Simulation summary

According to r²SCAN, the (001) face of hafnium tantalum nitride (Hf₄TaN₄) (space group I4/m) has a r2SCAN E_ads(N₂, molecular) of -2.31 eV.